Simulation summary

* PdF4 (Fdd2): MACE-MPA-0+D3(BJ) (machine-learned potential) cell volume V (40 atoms) 539.0 Å³